| compound | space group | method | result |
|---|---|---|---|
| MgZr2Rh2 | Immm | r2SCAN | plasma frequency ωp 4.20 eV; Fermi velocity vF (rms) 4.29 ×10⁵ m/s; ρλ 12.9 ×10⁻¹⁶ Ω m²; ωp,min 3.66 eV; maximum plasma frequency 4.57 eV; resistivity × MFP along the best axis 11.2 ×10⁻¹⁶ Ω m² |
| Ca3Ni4Al4 | I-43m | r2SCAN | plasma frequency ωp 2.84 eV; Fermi velocity vF (rms) 3.61 ×10⁵ m/s; ρλ 22.8 ×10⁻¹⁶ Ω m² |
| YMg9Zn2 | I41/amd | r2SCAN | plasma frequency ωp 3.30 eV; Fermi velocity vF (rms) 4.70 ×10⁵ m/s; ρλ 23.2 ×10⁻¹⁶ Ω m²; ωp,min 3.17 eV; maximum plasma frequency 3.55 eV; resistivity × MFP along the best axis 20.0 ×10⁻¹⁶ Ω m² |
| Ba2Pd7Al12 | P-6 | r2SCAN | plasma frequency ωp 3.12 eV; Fermi velocity vF (rms) 3.80 ×10⁵ m/s; ρλ 22.1 ×10⁻¹⁶ Ω m²; ωp,min 1.96 eV; maximum plasma frequency 4.63 eV; resistivity × MFP along the best axis 11.4 ×10⁻¹⁶ Ω m² |
| Sr2AlGe2 | C2/m | r2SCAN | plasma frequency ωp 2.28 eV; Fermi velocity vF (rms) 3.75 ×10⁵ m/s; ρλ 37.8 ×10⁻¹⁶ Ω m²; ωp,min 1.94 eV; maximum plasma frequency 2.64 eV; resistivity × MFP along the best axis 28.7 ×10⁻¹⁶ Ω m² |
| Rh3ZnGa2 | P-3m1 | r2SCAN | plasma frequency ωp 4.92 eV; Fermi velocity vF (rms) 7.56 ×10⁵ m/s; ρλ 17.7 ×10⁻¹⁶ Ω m²; ωp,min 4.18 eV; maximum plasma frequency 5.25 eV; resistivity × MFP along the best axis 16.0 ×10⁻¹⁶ Ω m² |
| La5Ag4 | C2/m | r2SCAN | plasma frequency ωp 2.04 eV; Fermi velocity vF (rms) 2.23 ×10⁵ m/s; ρλ 28.8 ×10⁻¹⁶ Ω m²; ωp,min 1.51 eV; maximum plasma frequency 2.30 eV; resistivity × MFP along the best axis 23.6 ×10⁻¹⁶ Ω m² |
| SrRu2P2 | I4/mmm | r2SCAN | plasma frequency ωp 3.80 eV; Fermi velocity vF (rms) 5.72 ×10⁵ m/s; ρλ 20.4 ×10⁻¹⁶ Ω m²; ωp,min 3.39 eV; maximum plasma frequency 3.99 eV; resistivity × MFP along the best axis 18.9 ×10⁻¹⁶ Ω m² |
| Cr3Fe | P2/m | r2SCAN | plasma frequency ωp 1.22 eV; Fermi velocity vF (rms) 2.51 ×10⁵ m/s; ρλ 114 ×10⁻¹⁶ Ω m²; ωp,min 1.17 eV; maximum plasma frequency 1.27 eV; resistivity × MFP along the best axis 93.3 ×10⁻¹⁶ Ω m² |
| Hf3ZnN | Cmcm | r2SCAN | plasma frequency ωp 3.91 eV; Fermi velocity vF (rms) 3.95 ×10⁵ m/s; ρλ 13.8 ×10⁻¹⁶ Ω m²; ωp,min 2.64 eV; maximum plasma frequency 5.42 eV; resistivity × MFP along the best axis 8.03 ×10⁻¹⁶ Ω m² |
| La2FeAgC | P4/mmm | r2SCAN | plasma frequency ωp 2.28 eV; Fermi velocity vF (rms) 2.77 ×10⁵ m/s; ρλ 29.7 ×10⁻¹⁶ Ω m²; ωp,min 2.26 eV; maximum plasma frequency 2.31 eV; resistivity × MFP along the best axis 28.1 ×10⁻¹⁶ Ω m² |
| Y8P3OS4 | R-3m | r2SCAN | plasma frequency ωp 3.97 eV; Fermi velocity vF (rms) 6.18 ×10⁵ m/s; ρλ 20.7 ×10⁻¹⁶ Ω m²; ωp,min 3.58 eV; maximum plasma frequency 4.15 eV; resistivity × MFP along the best axis 19.2 ×10⁻¹⁶ Ω m² |
| Hf4RhN2 | Cmcm | r2SCAN | plasma frequency ωp 3.55 eV; Fermi velocity vF (rms) 4.31 ×10⁵ m/s; ρλ 17.9 ×10⁻¹⁶ Ω m²; ωp,min 2.12 eV; maximum plasma frequency 4.60 eV; resistivity × MFP along the best axis 11.1 ×10⁻¹⁶ Ω m² |
| TiTaMn2 | P4/mmm | r2SCAN | plasma frequency ωp 5.45 eV; Fermi velocity vF (rms) 5.45 ×10⁵ m/s; ρλ 10.0 ×10⁻¹⁶ Ω m²; ωp,min 5.41 eV; maximum plasma frequency 5.52 eV; resistivity × MFP along the best axis 9.86 ×10⁻¹⁶ Ω m² |
| Li3PmBi2 | P-3m1 | r2SCAN | plasma frequency ωp 0.54 eV; Fermi velocity vF (rms) 3.13 ×10⁵ m/s; ρλ 576 ×10⁻¹⁶ Ω m²; ωp,min 0.43 eV; maximum plasma frequency 0.71 eV; resistivity × MFP along the best axis 397 ×10⁻¹⁶ Ω m² |
| Hf3RhO | Cmcm | r2SCAN | plasma frequency ωp 3.57 eV; Fermi velocity vF (rms) 4.42 ×10⁵ m/s; ρλ 17.7 ×10⁻¹⁶ Ω m²; ωp,min 2.71 eV; maximum plasma frequency 4.22 eV; resistivity × MFP along the best axis 13.3 ×10⁻¹⁶ Ω m² |
| Sr2Mg4InSn3 | P-4m2 | r2SCAN | plasma frequency ωp 3.92 eV; Fermi velocity vF (rms) 8.37 ×10⁵ m/s; ρλ 31.1 ×10⁻¹⁶ Ω m²; ωp,min 0.74 eV; maximum plasma frequency 4.77 eV; resistivity × MFP along the best axis 21.2 ×10⁻¹⁶ Ω m² |
| V2Pd8Cu | C2/m | r2SCAN | plasma frequency ωp 3.26 eV; Fermi velocity vF (rms) 2.80 ×10⁵ m/s; ρλ 15.1 ×10⁻¹⁶ Ω m²; ωp,min 3.03 eV; maximum plasma frequency 3.61 eV; resistivity × MFP along the best axis 13.0 ×10⁻¹⁶ Ω m² |
| V2W5 | C2/m | r2SCAN | plasma frequency ωp 6.52 eV; Fermi velocity vF (rms) 7.68 ×10⁵ m/s; ρλ 9.38 ×10⁻¹⁶ Ω m²; ωp,min 6.30 eV; maximum plasma frequency 6.71 eV; resistivity × MFP along the best axis 9.02 ×10⁻¹⁶ Ω m² |
| Ba2AuGaP | P21/m | r2SCAN+rVV10 | plasma frequency ωp 2.24 eV; Fermi velocity vF (rms) 3.78 ×10⁵ m/s; ρλ 42.6 ×10⁻¹⁶ Ω m²; ωp,min 1.47 eV; maximum plasma frequency 3.08 eV; resistivity × MFP along the best axis 26.9 ×10⁻¹⁶ Ω m² |
| Rh2Al | Cmcm | r2SCAN | plasma frequency ωp 4.58 eV; Fermi velocity vF (rms) 4.09 ×10⁵ m/s; ρλ 10.1 ×10⁻¹⁶ Ω m²; ωp,min 3.55 eV; maximum plasma frequency 5.26 eV; resistivity × MFP along the best axis 7.74 ×10⁻¹⁶ Ω m² |
| Y6Co2Au | Immm | r2SCAN | plasma frequency ωp 1.64 eV; Fermi velocity vF (rms) 1.90 ×10⁵ m/s; ρλ 37.1 ×10⁻¹⁶ Ω m²; ωp,min 1.48 eV; maximum plasma frequency 1.87 eV; resistivity × MFP along the best axis 28.6 ×10⁻¹⁶ Ω m² |
| CaPdZn2Si | Imm2 | r2SCAN | plasma frequency ωp 5.66 eV; Fermi velocity vF (rms) 6.92 ×10⁵ m/s; ρλ 11.4 ×10⁻¹⁶ Ω m²; ωp,min 5.09 eV; maximum plasma frequency 5.99 eV; resistivity × MFP along the best axis 10.3 ×10⁻¹⁶ Ω m² |
| Sr3ZnIn2 | Cmmm | r2SCAN | plasma frequency ωp 4.78 eV; Fermi velocity vF (rms) 6.94 ×10⁵ m/s; ρλ 16.0 ×10⁻¹⁶ Ω m²; ωp,min 4.56 eV; maximum plasma frequency 5.06 eV; resistivity × MFP along the best axis 14.2 ×10⁻¹⁶ Ω m² |
| Fe8Co2Ga | C2/m | r2SCAN | plasma frequency ωp 5.14 eV; Fermi velocity vF (rms) 5.23 ×10⁵ m/s; ρλ 12.8 ×10⁻¹⁶ Ω m²; ωp,min 5.09 eV; maximum plasma frequency 5.24 eV; resistivity × MFP along the best axis 11.8 ×10⁻¹⁶ Ω m² |
| YTi2Ga2 | I4/mmm | r2SCAN | plasma frequency ωp 3.25 eV; Fermi velocity vF (rms) 3.22 ×10⁵ m/s; ρλ 16.2 ×10⁻¹⁶ Ω m²; ωp,min 2.71 eV; maximum plasma frequency 3.49 eV; resistivity × MFP along the best axis 13.9 ×10⁻¹⁶ Ω m² |
| SrPdGa2Ge | Imm2 | r2SCAN | plasma frequency ωp 4.80 eV; Fermi velocity vF (rms) 7.84 ×10⁵ m/s; ρλ 17.1 ×10⁻¹⁶ Ω m²; ωp,min 4.64 eV; maximum plasma frequency 5.03 eV; resistivity × MFP along the best axis 15.6 ×10⁻¹⁶ Ω m² |
| Y2Ag3Au2 | Cmmm | r2SCAN | plasma frequency ωp 4.44 eV; Fermi velocity vF (rms) 6.27 ×10⁵ m/s; ρλ 16.6 ×10⁻¹⁶ Ω m²; ωp,min 4.22 eV; maximum plasma frequency 4.63 eV; resistivity × MFP along the best axis 15.5 ×10⁻¹⁶ Ω m² |
| La5IrIn2 | Pbam | r2SCAN | plasma frequency ωp 2.00 eV; Fermi velocity vF (rms) 2.31 ×10⁵ m/s; ρλ 30.1 ×10⁻¹⁶ Ω m²; ωp,min 1.97 eV; maximum plasma frequency 2.06 eV; resistivity × MFP along the best axis 27.5 ×10⁻¹⁶ Ω m² |
| Pt7CuBi2Sb2 | I4/mmm | r2SCAN | plasma frequency ωp 4.29 eV; Fermi velocity vF (rms) 4.83 ×10⁵ m/s; ρλ 14.9 ×10⁻¹⁶ Ω m²; ωp,min 2.98 eV; maximum plasma frequency 4.81 eV; resistivity × MFP along the best axis 12.2 ×10⁻¹⁶ Ω m² |
| LaWON2 | P21/c | r2SCAN | plasma frequency ωp 3.87 eV; Fermi velocity vF (rms) 7.56 ×10⁵ m/s; ρλ 25.0 ×10⁻¹⁶ Ω m²; ωp,min 3.04 eV; maximum plasma frequency 5.07 eV; resistivity × MFP along the best axis 14.7 ×10⁻¹⁶ Ω m² |
| NdPd2Ge | Pnma | r2SCAN | plasma frequency ωp 2.28 eV; Fermi velocity vF (rms) 3.13 ×10⁵ m/s; ρλ 31.7 ×10⁻¹⁶ Ω m²; ωp,min 1.74 eV; maximum plasma frequency 2.52 eV; resistivity × MFP along the best axis 25.8 ×10⁻¹⁶ Ω m² |